First-principles data

Calculations on SrCaAg2Ga2 (P-3m1) with rev-vdW-DF2 yield a volume of the unit cell of 144.3 Å³, a number of formula units Z of 1 and a volume per atom of 24.05 Å³.
Calculations on In (indium metal) (Cmce) with DFT (PBE) yield a volume of the conventional unit cell (8 atoms) of 238.4 Å³.
With PET-MAD-S 1.6 (machine-learned potential), we obtain for simple cubic elemental bismuth (Pm$\bar{3}$m) a unit cell volume of 34.45 Å³ and a number of atoms in the cell of 1.
Calculations on CuSbCl$_{4}$ (C2/m) with PBE+D3(BJ) yield a volume of the conventional unit cell of 293.9 Å³ and a number of formula units Z of 2.
With DFT (r2SCAN), we obtain for Ca$_{3}$As$_{2}$F$_{4}$ (Pmm2) a volume of the unit cell of 307.1 Å³ and a number of formula units Z of 2.
Calculations on CrMn$_{2}$GeS$_{6}$ (R3) with DFT (PBEsol) yield a unit cell volume (hexagonal axes, 30 atoms) of 468.8 Å³.
With SCAN+rVV10, we obtain for Ga$_{2}$Zn$_{2}$S$_{2}$Se$_{3}$ (P$\bar{3}$m1) a cell volume V (Z = 1) of 189.3 Å³.
Calculations on Sr$_{2}$K$_{2}$STe$_{2}$ (Immm) with DFT (r2SCAN) yield a unit cell volume of 516.5 Å³ and a number of formula units Z of 2.
Calculations on ThBi (Pm-3m) with DFT (r2SCAN) yield a volume of the conventional unit cell (Z = 1) of 61.84 Å³.
With DFT (r2SCAN), we obtain for MgAc$_{2}$H$_{8}$ (Imm2) a unit cell volume (Z = 2) of 264.2 Å³ and a volume per atom of 12.01 Å³.
With DFT (PBE), we obtain for ordered V$_{5}$Ge$_{1.5}$Si$_{1.5}$ (Fmm2) a conventional cell volume of 865.3 Å³, a number of atoms in the cell of 64 and a volume per atom of 13.52 Å³.
Calculations on YbFeIn5 (P4/mmm) with LAK (remark: not the ground state) yield a unit cell volume (7 atoms) of 174.6 Å³ and a volume per atom of 24.94 Å³.
Calculations on TlAlF4 (P4/mbm) with DFT (r2SCAN) yield a unit-cell volume of 164.9 Å³, a number of formula units Z of 2 and a volume per atom of 13.74 Å³.
With optB88-vdW, we obtain for AgHTe (P21/m) a unit cell volume of 126.8 Å³ and a number of atoms in the cell of 6.
With DFT (PBEsol), we obtain for Y$_{4}$SiGe$_{3}$O$_{14}$ (Pm) a volume of the conventional unit cell of 293.6 Å³, a number of formula units Z of 1 and a volume per atom of 13.34 Å³.
Calculations on Ga$_{3}$AuSr$_{2}$ (P$\bar{6}$m2) with DFT (r2SCAN) yield a unit cell volume (6 atoms) of 154.9 Å³ and a volume per atom of 25.82 Å³.